Calculated properties

compound & symmetry & theory & result & expt. \\
\hline
TlLuS$_2$ & R$\bar{3}$m, rhombohedral & r²SCAN+rVV10 & theoretical density 7.49 g cm⁻³; cohesive energy per atom 4.96 eV per atom & - \\
Zr$_2$ReH$_6$ & I4/mmm, tetragonal & PBEsol & theoretical density 8.57 g cm⁻³; density of states at the Fermi level 0.24 per eV per atom & - \\
Na2Au8Zn9 & R-3m & r2SCAN & theoretical density 11.34 g cm⁻³; formation energy with respect to competing phases 27 meV per atom; cohesive energy per atom 2.48 eV per atom; density of states at the Fermi level 0.26 per eV per atom & - \\
Hf$_2$Sb & C2/m, monoclinic & r²SCAN+rVV10 & theoretical density 11.90 g cm⁻³; cohesive energy per atom 5.82 eV per atom; density of states at the Fermi level 0.42 per eV per atom & - \\
CsK$_3$Se & P6$_3$/mmc, hexagonal & PBE & theoretical density 1.54 g cm⁻³; cohesive energy per atom 1.73 eV per atom; density of states at the Fermi level 0.44 per eV per atom & - \\
Sr$_2$NiAl$_2$O$_7$ & P$\bar{4}$2$_1$m, tetragonal & r2SCAN & theoretical density 3.93 g cm⁻³; cohesive energy per atom 5.52 eV per atom & - \\
Sr2IrSi3 & P6/mmm & r2SCAN & theoretical density 5.42 g cm⁻³; formation energy with respect to competing phases 47 meV per atom; cohesive energy per atom 4.76 eV per atom; density of states at the Fermi level 0.62 per eV per atom & - \\
H$_2$Cl$_2$O$_5$ & Cm, monoclinic & r²SCAN+D4 & theoretical density 2.06 g cm⁻³; formation energy with respect to competing phases 169 meV per atom & - \\
Sc$_4$In$_3$Pb & Im$\bar{3}$m, cubic & r2SCAN & theoretical density 6.60 g cm⁻³; cohesive energy per atom 3.70 eV per atom; density of states at the Fermi level 0.69 per eV per atom & - \\
La6OsI10 & P-1 & r²SCAN+rVV10 & theoretical density 5.36 g cm⁻³; cohesive energy per atom 4.37 eV per atom & - \\
RbBeF$_3$ & P2$_1$2$_1$2$_1$, orthorhombic & r2SCAN & theoretical density 3.14 g cm⁻³; formation energy with respect to competing phases -2 meV per atom; cohesive energy per atom 4.81 eV per atom & - \\
jadeite (NaAlSi$_2$O$_6$) & - & PBEsol & theoretical density 3.31 g cm⁻³ & density 3.341 g/cm³ (jadeite (clinopyroxene), X-ray density) \\